DFT results

r2SCAN0 run on Cs2LiYF6 (Fm-3m, No. 225) finished: net magnetic moment = 0.00 μB/atom
r2SCAN+U run on Ca4MnO5 (R-3m, No. 166) finished: volume = 13.2 Å³/atom
DFT (PBEsol) run on hexagonal rhenium diboride, -0.5% uniaxial strain along [0001] finished: phonon-limited resistivity at 300 K = 5.7 μΩ cm
an optimally tuned hybrid with spin-orbit coupling run on BiSbF6 (Pm, No. 6) finished: theoretical band gap = 6.15 eV
DFT (PBEsol) run on Cd2AsBr(11-20) surface (P3m1, No. 156), 6.7 Å film finished: mean distance to the nearest neighbour = 2.579 Å, distance between the film's outermost nuclei = 5.065 Å, shortest distance between two atoms = 2.503 Å
DFT (PBEsol) run on HfAlCN (P3m1, No. 156) finished: volume = 11.0 Å³/atom
MACE-MPA-0 (machine-learned potential) run on La3TiSc2O9 (Cmmm) finished: lowest optical phonon at the zone centre (negative if imaginary) = -163.8 cm⁻¹
r2SCAN+rVV10 run on CuAu-ordered GaAlN2, -0.5% biaxial strain in the (001) plane finished: energy relative to the unstrained cell = 0.516 meV/atom, mean in-plane stress, positive in tension = -1.441 GPa